Calculated properties

Q: What does DFT-r2SCAN give for Sr₃Al₂TiO₉ (P3̄m1, trigonal)?
A: The average phonon frequency ⟨ω⟩ is 326 cm-1, the Debye temp. (from avg. phonon frequency) is 626 K, the width of the widest forbidden frequency range between phonon bands is 49 cm-1, the zero-point vibrational energy (ZPVE) is 60.7 meV per atom and the gravimetric heat capacity at constant volume (298 K) is 0.588 J/(g K).

Task: estimate the DFT-r2SCAN result for V₃Ga₂N (P4₁32, cubic).
Answer: average frequency weighted by the V partial VDOS 243 cm-1, average frequency weighted by the Ga partial VDOS 200 cm-1 and average frequency weighted by the N partial VDOS 522 cm-1

Task: estimate the DFT-r2SCAN result for half-Heusler TiPtSn (F-43m).
Answer: average frequency weighted by the Ti partial VDOS 230 cm-1, average frequency weighted by the Pt partial VDOS 124 cm-1 and average frequency weighted by the Sn partial VDOS 154 cm-1

Q: What does DFT-r2SCAN give for Ru-1212 (Sr₂GdCu₂RuO₈) (P4/mbm, tetragonal)?
A: The average phonon frequency ⟨ω⟩ is 293 cm-1, the Debye temp. (from avg. phonon frequency) is 562 K, the width of the widest forbidden frequency range between phonon bands is 0 cm-1, the zero-point vibrational energy (ZPVE) is 54.5 meV per atom and the gravimetric heat capacity at constant volume (298 K) is 0.419 J/(g K).

Q: What does DFT-r2SCAN give for La₆Cu₆O₁₇ (P312, trigonal)?
A: The average frequency weighted by the La partial VDOS is 134 cm-1, the average frequency weighted by the Cu partial VDOS is 246 cm-1 and the average frequency weighted by the O partial VDOS is 382 cm-1.

Q: What does DFT-r2SCAN give for La2AgGaS5 (Cmc21)?
A: The average frequency weighted by the Ag partial VDOS is 65 cm-1, the average frequency weighted by the La partial VDOS is 104 cm-1, the average frequency weighted by the Ga partial VDOS is 172 cm-1 and the average frequency weighted by the S partial VDOS is 224 cm-1.

Task: estimate the DFT-r2SCAN result for CaAl2O4 (P21/m).
Answer: average frequency weighted by the Ca partial VDOS 238 cm-1, average frequency weighted by the Al partial VDOS 440 cm-1 and average frequency weighted by the O partial VDOS 498 cm-1

Q: What does DFT-r2SCAN give for Mg9Si5 (P63/m)?
A: The average frequency weighted by the Mg partial VDOS is 206 cm-1 and the average frequency weighted by the Si partial VDOS is 240 cm-1.

Task: estimate the r2SCAN+rVV10 result for Cs₄BiSbCl₁₂ (I4₁/amd, tetragonal).
Answer: average frequency weighted by the Cs partial VDOS 55 cm-1, average frequency weighted by the Bi partial VDOS 90 cm-1, average frequency weighted by the Sb partial VDOS 173 cm-1 and average frequency weighted by the Cl partial VDOS 153 cm-1

Task: estimate the DFT-r2SCAN result for Na₆ZnSn₂ (C2/m, monoclinic).
Answer: average phonon frequency ⟨ω⟩ 114 cm-1, Debye temp. (from avg. phonon frequency) 218 K, width of the widest forbidden frequency range between phonon bands 33 cm-1, zero-point vibrational energy (ZPVE) 21.2 meV per atom and gravimetric heat capacity at constant volume (298 K) 0.494 J/(g K)

Task: estimate the DFT-r2SCAN result for BaLa₂(TeO₆)(O₂) (P1̄, triclinic).
Answer: average frequency weighted by the Ba partial VDOS 90 cm-1, average frequency weighted by the La partial VDOS 143 cm-1, average frequency weighted by the Te partial VDOS 254 cm-1 and average frequency weighted by the O partial VDOS 392 cm-1

Task: estimate the r2SCAN+rVV10 result for HgZnTe₂ (Pmn2₁, orthorhombic).
Answer: average frequency weighted by the Hg partial VDOS 61 cm-1, average frequency weighted by the Zn partial VDOS 133 cm-1 and average frequency weighted by the Te partial VDOS 112 cm-1

Q: What does r2SCAN+U give for barbosalite (Fe₃(PO₄)₂(OH)₂)?
A: The average frequency weighted by the Fe partial VDOS is 232 cm-1, the average frequency weighted by the H partial VDOS is 1693 cm-1, the average frequency weighted by the P partial VDOS is 642 cm-1 and the average frequency weighted by the O partial VDOS is 493 cm-1.

Q: What does DFT-r2SCAN give for BaMn₂Sn₂ (I4/mmm, tetragonal)?
A: The average phonon frequency ⟨ω⟩ is 120 cm-1, the Debye temp. (from avg. phonon frequency) is 229 K, the width of the widest forbidden frequency range between phonon bands is 14 cm-1, the zero-point vibrational energy (ZPVE) is 22.2 meV per atom and the gravimetric heat capacity at constant volume (298 K) is 0.249 J/(g K).

Q: What does DFT-r2SCAN give for WC-type RuB?
A: The average frequency weighted by the Ru partial VDOS is 242 cm-1 and the average frequency weighted by the B partial VDOS is 538 cm-1.

Task: estimate the DFT-r2SCAN result for high-pressure rhombohedral KClO₃.
Answer: average frequency weighted by the K partial VDOS 109 cm-1, average frequency weighted by the Cl partial VDOS 486 cm-1 and average frequency weighted by the O partial VDOS 409 cm-1

Q: What does r2SCAN+rVV10 give for Na3ErCl6 (P21/c)?
A: The average frequency weighted by the Na partial VDOS is 140 cm-1, the average frequency weighted by the Er partial VDOS is 109 cm-1 and the average frequency weighted by the Cl partial VDOS is 153 cm-1.

Task: estimate the DFT-r2SCAN result for AgSc(SO4)2 (C2/m).
Answer: average frequency weighted by the Ag partial VDOS 66 cm-1, average frequency weighted by the Sc partial VDOS 279 cm-1, average frequency weighted by the S partial VDOS 684 cm-1 and average frequency weighted by the O partial VDOS 503 cm-1

Task: estimate the r2SCAN+rVV10 result for Cs₃Na₂SnP₃ (Cmce, orthorhombic).
Answer: average frequency weighted by the Cs partial VDOS 56 cm-1, average frequency weighted by the Na partial VDOS 169 cm-1, average frequency weighted by the Sn partial VDOS 130 cm-1 and average frequency weighted by the P partial VDOS 204 cm-1

Q: What does r2SCAN+rVV10 give for BaSb₃ (C2/m, monoclinic)?
A: The average frequency weighted by the Ba partial VDOS is 80 cm-1 and the average frequency weighted by the Sb partial VDOS is 102 cm-1.

Task: estimate the DFT-r2SCAN result for Rb₂AgBrF₈ (Immm, orthorhombic).
Answer: average frequency weighted by the Rb partial VDOS 77 cm-1, average frequency weighted by the Ag partial VDOS 199 cm-1, average frequency weighted by the Br partial VDOS 216 cm-1 and average frequency weighted by the F partial VDOS 259 cm-1

Task: estimate the DFT-r2SCAN result for Nd₃RuO₇ (Amm2, orthorhombic).
Answer: average frequency weighted by the Nd partial VDOS 136 cm-1, average frequency weighted by the Ru partial VDOS 259 cm-1 and average frequency weighted by the O partial VDOS 401 cm-1

Task: estimate the DFT-r2SCAN result for SrInF₅ (C2/c, monoclinic).
Answer: average frequency weighted by the Sr partial VDOS 138 cm-1, average frequency weighted by the In partial VDOS 179 cm-1 and average frequency weighted by the F partial VDOS 290 cm-1

Task: estimate the DFT-r2SCAN result for BaInGaF₆ (P3m1, trigonal).
Answer: average frequency weighted by the Ba partial VDOS 83 cm-1, average frequency weighted by the In partial VDOS 70 cm-1, average frequency weighted by the Ga partial VDOS 254 cm-1 and average frequency weighted by the F partial VDOS 261 cm-1